When La2Pt3AuSb4 in P-4m2 is calculated with r2SCAN meta-GGA, the optical reflectivity R at 450 nm is 51 %, the optical reflectivity R at 550 nm is 53 %, the optical reflectivity R at 633 nm is 51 % and the optical reflectivity R at 650 nm is 50 %.
When SrRhSb2 in Cmcm is calculated with r2SCAN+rVV10, the optical reflectivity R at 450 nm is 41 %, the optical reflectivity R at 550 nm is 45 %, the optical reflectivity R at 633 nm is 48 % and the optical reflectivity R at 650 nm is 48 %.